DFT results

Within SevenNet-0+D3(BJ) (machine-learned potential), ordered K0.5Li0.5Ta0.5Nb0.5S3 (#146) is found to have a unit cell volume (hexagonal axes, 30 atoms) of 646.1 Å³ and a volume per atom of 21.54 Å³. HfWO5 (Pm) was studied in PBE, where its unit cell volume equals 98.32 Å³ and its number of formula units Z equals 1. RbSn2Br5 (rubidium tin bromide) (#140) was studied in rVV10, where its unit cell volume equals 1034 Å³ and its number of atoms in the cell equals 32. ordered ZrBr0.5Cl1.5 (#187) was studied in HSEsol, where its unit cell volume equals 277.1 Å³ and its number of atoms in the cell equals 12. Within PBEsol, Al3P2As (Cm) is found to have a unit cell volume of 509.2 Å³ and a number of formula units Z of 4. Ba2ZrPbO6 (barium zirconium lead oxide) (#123) was studied in LDA, where its unit cell volume equals 146.0 Å³, its number of atoms in the cell equals 10 and its volume per atom equals 14.60 Å³. Within PBEsol, ZrTaN2 (zirconium tantalum nitride) (#174) is found to have a unit cell volume of 142.9 Å³, a number of atoms in the cell of 12 and a volume per atom of 11.91 Å³. the Mo-Pd-Ag compound MoPd4Ag (#47) was studied in EAM (force field), where its unit cell volume (6 atoms) equals 93.59 Å³.